cubic KBr (110) with a cubic HoTl (110) overlayer; r²SCAN+rVV10; shortest distance across: 2.89 Å; interface dipole: 1.93 eV
CrNb4S8 (P63/mmc), neutral S vacancy, site 4f at 1/3 2/3 0.12, S-rich; r²SCAN; unrelaxed formation energy: 3.53 eV; change of net moment: 0.1 μB
Sc3Zr2TiCo6 (Cmmm), -2.4% biaxial strain in the (001) plane; PET-OMat-S (machine-learned potential); volume: 15.0 Å³ per atom
chalcopyrite AgGaSe<sub>2</sub> (I-42d), In-for-Ga substitution (In<sub>Ga</sub>), substitution level 1/8; r²SCAN+rVV10 (remark: doubtful: it includes the strain energy of another functional's geometry); substitution energy: 0.12 eV
NbNiO<sub>6</sub>Sr<sub>2</sub> (I4/m); HSE06; theoretical band gap: 0.90 eV
rhombohedral Ca<sub>2</sub>Pt<sub>3</sub>O<sub>8</sub> (0001) with a zircon-type TaBO<sub>4</sub> (100) overlayer; r²SCAN+rVV10; work of separation: 0.735 J/m²; shortest distance across: 2.40 Å; interface dipole: -0.308 eV
Mo<sub>2</sub>S<sub>4</sub>Se<sub>2</sub>W (P3m1); HSE06 + spin-orbit coupling; undoped conductivity over relaxation time (a, 600 K): 0.00029 ×10¹⁸ per Ω m s; undoped conductivity over relaxation time (a, 900 K): 0.015 ×10¹⁸ per Ω m s
ordered Sr<sub>1.5</sub>Ca<sub>0.5</sub>CuO<sub>3</sub> (Cm), 300 K; r²SCAN; frequency below which heat is carried in 100 nm grains (50%): 89 cm-1; frequency below which heat is carried in 100 nm grains (90%): 226 cm-1
B<sub>7</sub>N<sub>6</sub>Sb (R3m); r²SCAN; lowest optical phonon at the zone centre (negative if imaginary): 59.81 cm⁻¹
TiN (001) bonded to YF<sub>3</sub> (010); r²SCAN+rVV10 (remark: this method failed a lab check: a work of adhesion's change between two substrates); work of separation: 0.460 J/m²; work of adhesion (at most twice the metal's surface energy): 0.464 J/m²; contact angle: 138 degrees
Ir<sub>3</sub>Sc<sub>2</sub>Zn (P-3m1); r²SCAN; nearest neighbours (Sc–Ir): 2.64 Å; nearest neighbours (Ir–Zn): 2.70 Å
alpha-CN<sub>2</sub>Sr, Li-for-Sr substitution (Li<sub>Sr</sub>); r²SCAN with HSE06 band edges (remark: further charges may be stable); unpaired electrons (charge 0): 1; unpaired electrons (charge -1): 0.00
GeInLiO<sub>4</sub> (Pnma), 300 K; r²SCAN; frequency below which heat is carried in 100 nm grains (50%): 64 cm-1; frequency below which heat is carried in 100 nm grains (90%): 188 cm-1
Ca2Ge7O16 (P-4b2), electrons; r²SCAN + spin-orbit coupling; Seebeck coefficient at 600 K (doping 1e+18 per cm³): -462 μV/K; Seebeck coefficient at 600 K (doping 1e+19 per cm³): -267 μV/K; Seebeck coefficient at 600 K (doping 1e+20 per cm³): -105 μV/K
SiTe (Cmc21); r²SCAN and r²SCAN+rVV10 (remark: signs depend on the cell's orientation); electrons' part of the Pockels coefficient (r33): 18.0 pm/V; electrons' part of the Pockels coefficient (r23): 4.65 pm/V; electrons' part of the Pockels coefficient (r42): 3.75 pm/V; electrons' part of the Pockels coefficient (r51): 1.53 pm/V; electrons' part of the Pockels coefficient (r13): 1.42 pm/V
Cu<sub>4</sub>O<sub>12</sub>SbTa<sub>2</sub>Zn (P1); r²SCAN+U; shear modulus: 83.5 GPa; Young's modulus: 215 GPa
AsGaO<sub>6</sub>Zn<sub>2</sub> (C2/c); r²SCAN; energy of formation: -1.66 eV per atom
SrLuAgSe3 (Cmcm); r²SCAN (remark: without LO-TO splitting); top optical phonon: 189 cm⁻¹
two-layer pseudowollastonite (CaSiO3) (C2/c), C on O's site, site 8f at 0.11 0.31 0.75, in the growth that favours it most; r²SCAN with HSE06 band edges (remark: further charges may be stable); formation energy with Fermi level at valence band top (charge +1): 0.91 eV; formation energy with Fermi level at valence band top (charge 0): 4.01 eV; formation energy with Fermi level at valence band top (charge -1): 7.84 eV
AlBiBr<sub>6</sub> (P-1), electron carriers; HSE06 + spin-orbit coupling; Seebeck coefficient at 900 K (doping 1e+18 per cm³): -682 μV/K; Seebeck coefficient at 900 K (doping 1e+19 per cm³): -483 μV/K; Seebeck coefficient at 900 K (doping 1e+20 per cm³): -284 μV/K; Seebeck coefficient at 900 K (doping 1e+21 per cm³): -71 μV/K
C<sub>10</sub>H<sub>13</sub>N<sub>3</sub>O<sub>6</sub> (P1); r²SCAN+rVV10; mean Bader basin volume (C): 7.9 Å³; mean Bader basin volume (H): 4.1 Å³; mean Bader basin volume (O): 16.6 Å³; mean Bader basin volume (N): 12.9 Å³
Ir<sub>3</sub>Si<sub>5</sub> (P2<sub>1</sub>/c), C-for-Si substitution (C<sub>Si</sub>), site multiplicity 4, Wyckoff letter e, coordinates 0.45 0.22 0.31; r²SCAN with HSE06 band edges (remark: further charges may be stable); transition level above valence band (0/-2): 1.33 eV; transition level below conduction band (0/-2): 0.17 eV
MgSc2O4 (Pnma); a learned potential; height above the crystal of the lowest other structure that a search finds, as a learned potential, and not DFT, relaxes both: -125 meV per atom
Ag<sub>2</sub>GaMgS<sub>4</sub> (I-4); r²SCAN; hydrostatic bulk modulus: 61.6 GPa